DFT results

P4/nmm BiOF(001) on Cmc21 Gd3GaO6(110) by r2SCAN+rVV10 => interface separation energy 0.75 J/m², minimum distance across the interface d_min 2.29 angstrom, interfacial dipole 0.26 eV
monoclinic alumina(100)/LaCuO2(01-12) stack by r2SCAN+rVV10 => interface separation energy 0.929 J/m², minimum distance across the interface d_min 1.89 angstrom, interfacial dipole 1.05 eV
titanium diselenide (0001)/YIr2(111) stack by r2SCAN+rVV10 => interface separation energy 2.14 J/m², minimum distance across the interface d_min 2.32 angstrom, contact potential difference V_CPD 1.99 eV
strontium oxide (100)/gadolinium niobate (110) stack by r2SCAN+rVV10 => interface separation energy 0.960 J/m², minimum distance across the interface d_min 2.25 angstrom, interfacial dipole -0.582 eV
barium magnesium tungstate (110)/tin telluride (110) stack by r2SCAN+rVV10 => interface separation energy 0.523 J/m², minimum distance across the interface d_min 2.23 angstrom, interfacial dipole -0.895 eV
magnesium orthogermanate (111)/nickel phosphorus trisulfide (001) stack by r2SCAN+rVV10 => interface separation energy 0.797 J/m², minimum distance across the interface d_min 1.75 angstrom, interfacial dipole -1.06 eV
molybdenum disilicide (110)/LaRh2(111) stack by r2SCAN+rVV10 => interface separation energy 3.17 J/m², minimum distance across the interface d_min 2.34 angstrom, contact potential difference V_CPD 1.17 eV
silver(111)/indium tantalate (010) stack by r2SCAN+rVV10 (remark: this method failed a lab check: work of separation) => interface separation energy 1.03 J/m²
holmium monosulfide (100)/titanium trialuminide (001) stack by r2SCAN+rVV10 => interface separation energy 2.59 J/m², minimum distance across the interface d_min 2.45 angstrom, contact potential difference V_CPD -1.87 eV
calcium scandate (100)/silver gallium telluride (103) stack by r2SCAN+rVV10 => interface separation energy 0.688 J/m², minimum distance across the interface d_min 1.88 angstrom, interfacial dipole -1.78 eV
sodium telluride (111)/rubidium azide (001) stack by r2SCAN+rVV10 => interface separation energy 0.392 J/m², minimum distance across the interface d_min 2.46 angstrom, interfacial dipole 2.43 eV
iron diphosphide (001)/Zr3GeO8(101) stack by r2SCAN+rVV10 => interface separation energy 1.87 J/m², minimum distance across the interface d_min 1.68 angstrom, interfacial dipole 0.88 eV